Calculated properties

Compound & Symmetry & Case & Method & Remark & Result \\
\hline
TlAlPSb & Pmm2 & - & PET-OMat-S+D3(BJ) (machine-learned potential) & - & atomic volume 28.1 Å3/atom \\
Al$_{5}$P$_{3}$As$_{2}$ & R3m & - & DFT (PBEsol) & - & polycrystalline shear wave velocity 3.839 km/s; θ$_{D}$ from the mean sound velocity 458.1 K \\
film of ScRe$_{2}$ on Si(111) & - & - & r2SCAN meta-GGA & - & interfacial energy per unit area (γ$_{int}$) 0.19 J/m² \\
Rh$_{5}$Cu$_{4}$ & I4/mmm & on the lattice of Rh5Pt4 & N12 & - & magnetic moment per atom 0.34 Bohr magnetons per atom \\
BaLaAgTeSe2 & Cmcm & - & r²SCAN+rVV10 & - & a-axis hole effective mass 0.29 m_0; effective hole mass along the crystallographic c axis 1.1 m_0; effective hole mass parallel to b 2.7 m_0 \\
SnGe$_{4}$SiN$_{8}$ & R3m & - & DFT (PBEsol) & - & hole effective mass m$_{h}$* harmonically averaged over directions 0.718 m_0; Voigt–Reuss–Hill shear modulus 162.0 GPa; E$_{Hill}$ 393.9 GPa; elastic tensor component C$_{11}$ 474.5 GPa; elastic tensor component C$_{12}$ 128.9 GPa \\
(CNS3Br)(AsF6) & P-1 & - & r²SCAN+rVV10 & - & EFG tensor eigenvalue V$_{zz}$ for C -1.17 ×10²¹ V/m²; (V$_{xx}$ − V$_{yy}$)/V$_{zz}$ at the C site 0.02; EFG tensor eigenvalue V$_{zz}$ for As 2.28 ×10²¹ V/m²; (V$_{xx}$ − V$_{yy}$)/V$_{zz}$ at the As site 0.12; As NQCC (absolute value) 17.1 MHz; highest As NQR frequency 8.58 MHz \\
non-crystalline Si$_{0.353}$B$_{0.176}$N$_{0.471}$:H (15 at.% H, 2.541 g/cc) & - & - & r²SCAN+rVV10 & a learned potential made the glass & electronic contribution to the dielectric constant 5.05; static relative permittivity 8.94 \\
Bi$_{2}$Sn$_{3}$Sb$_{6}$ & R3m & - & DFT (PBEsol) & - & atomic volume 29.8 Å3/atom \\
CeSn$_{3}$ & Pm-3m & - & DFT-LDA & - & magnetic moment per atom 0.00 Bohr magnetons per atom \\
MgAlBO4 & Pnma & ion: Cu, by: interstitial, directions: 3 & HSE06 (on a learned potential's structures, which DFT didn't relax again where its forces were small, with any size correction from that potential's own relaxations, and in HSE06's lattice) & - & E$_{m}$ (Cu_i, 3D, HSE06) 1.7 eV \\
non-crystalline As$_{5}$Te$_{4}$Se & - & - & r²SCAN with HSE06's shift & a learned potential made the glass; this method failed a lab check: Tauc gap, between like materials & calculated Tauc gap energy E$_{T}$ 0.801 eV \\
BiSbP$_{2}$Te$_{6}$ & Cm & -1.5% biaxial strain in the (100) plane & vdW-DF3-opt1 & - & atomic volume 29.4 Å3/atom \\
wurtzite CdSe & P63mc & Ag on Cd's site & r²SCAN+rVV10 with HSE06 band edges & further charges may be stable & number of unpaired spins in charge state 0 1; number of unpaired spins in charge state -1 0.00 \\
K$_{2}$LiGaAs$_{2}$ & Cmce & - & r²SCAN shifted to the HSE06 gap & - & calculated absorption onset relative to the band gap 0.15 eV; E$_{onset}$ (direct absorption, α = 10/μm) 2.40 eV; direct optical absorption coefficient α at λ = 589 nm 3.9 per μm; theoretical maximum power conversion efficiency of a 0.5 μm thick solar cell from direct absorption 26.3 % \\
BaCaF4 & I41/amd & - & r2SCAN meta-GGA & - & formation enthalpy -4.16 eV/atom \\